Computed values

When Ag2RuF6 in No. 12 is calculated with DFT-r2SCAN, the magnetic moment is 0.0 Bohr magnetons per atom.